First-principles data

crystal & space group & functional & remark & result \\
\hline
HoH3 & P-3c1 & hybrid DFT (HSE06) & - & undoped Seebeck coefficient with scattering by density of states (300 K) 100 μV/K; undoped Seebeck coefficient with scattering by density of states (600 K) 69 μV/K; undoped Seebeck coefficient with scattering by density of states (900 K) 56 μV/K \\
Ag1 Ca1 F1 Se1 & P4/nmm & r2SCAN + spin-orbit coupling & - & undoped Seebeck coefficient with scattering by density of states (900 K) -817 μV/K \\
WMo3Se4S4 & P3m1 & r2SCAN + spin-orbit coupling & The undoped crystal's own electrons and holes change the coefficient by 10 μV/K or more up to 10¹⁸ per cm³ at 600 K and up to 10¹⁹ at 900 K, and the second set's often at heavier doping and lower temperature too. Those values hang on the gap, and on giving electrons and holes the same relaxation time. r2SCAN usually makes a gap too narrow. HSE06 gives these bands a gap of 0.90 eV & undoped Seebeck coefficient with scattering by density of states (600 K) -157 μV/K; undoped Seebeck coefficient with scattering by density of states (900 K) -169 μV/K \\
Ba5 Bi2 O2 & C2/m & HSE06 + spin-orbit coupling & - & undoped Seebeck coefficient with scattering by density of states (600 K) -548 μV/K; undoped Seebeck coefficient with scattering by density of states (900 K) -446 μV/K \\